First-principles data

1. Ti6InSi in P-6m2: PBEsol volume of the conventional unit cell 130.1 Å³, number of atoms in the cell 8
2. Cu2HgSnSe2S2 in Fmm2: r2SCAN volume of the conventional unit cell 735.4 Å³, number of formula units Z 4